r²SCAN+rVV10 with HSE06 band edges run on Pm-3n Nb3Sn(100) on Pca21 Bi2MoO6(100) (remark: this method failed a lab check: a barrier's change between two metals on one substrate) finished: electron barrier height = 0.25 eV, hole barrier height = 2.79 eV